Computed values

crystal	symmetry	case	theory	result
Ag1 Ba2 F6	#64	-	HSE06	maximum absolute local magnetic moment on Ag (atomic-sphere integration) 0.60 μ_B; maximum absolute local magnetic moment on F (atomic-sphere integration) 0.11 μ_B
orthorhombic yttrium fluoride	#62	(111) slab	r²SCAN	surface energy σ 0.8 J/m2